DFT results

Calculations on P4̄m2 InGaSb₂ (001) [zincblende (100)]/Pmn2₁ Te₂SO₇ (010) with r2SCAN+rVV10 with HSE06 band edges yield a hole barrier from InGaSb₂ into Te₂SO₇ of 4.69 eV and an electron barrier from Te₂SO₇ into InGaSb₂ of -0.0278 eV.

With r2SCAN+rVV10 with HSE06 band edges, we obtain for R3̄m KPrS₂ (101̄4)/P6₃/mmc BN (0001) (remark: 4f levels left out) a hole barrier from KPrS₂ into BN of 1.42 eV and an electron barrier from BN into KPrS₂ of -1.02 eV.